PBEsol+DMFT gives Ru2Ni3Al3Si2 [Amm2, #38] ((001) in-plane biaxial strain of +2%) an electronic specific-heat coefficient γ of 7.29 mJ/(mol K²). PBEsol+DMFT predicts that TaW3Nb [Fmm2, #42] has an electronic specific-heat coefficient γ of 6.385 mJ/(mol K²). PBEsol+DMFT gives FeCo8 [I4/mmm] (-2% uniaxial strain along [110]) an electronic specific-heat coefficient γ of 103.32 mJ/(mol K²). PBEsol+DMFT gives Hf2CrMn [Fm-3m] (-1% uniaxial strain along [111]) an electronic specific-heat coefficient γ of 42.28 mJ/(mol K²). PBEsol+DMFT gives a (110)-oriented surface of Fe3Al5 [P4/mmm, #123] (film thickness 4.1 Å) an electronic specific-heat coefficient γ of 108.24 mJ/(mol K²). PBEsol+DMFT gives a (110)-oriented surface of Rh2ZnGe [Fm-3m, #225] (film thickness 4.2 Å) an electronic specific-heat coefficient γ of 5.264 mJ/(mol K²). PBEsol+DMFT gives TiPtGe [P4/nmm, #129] ((001) in-plane biaxial strain of +0.75%) an electronic specific-heat coefficient γ of 1.770 mJ/(mol K²). PBEsol+DMFT gives MnCo3 [P63/mmc, #194] ((0001) in-plane biaxial strain of +2%) an electronic specific-heat coefficient γ of 35.844 mJ/(mol K²).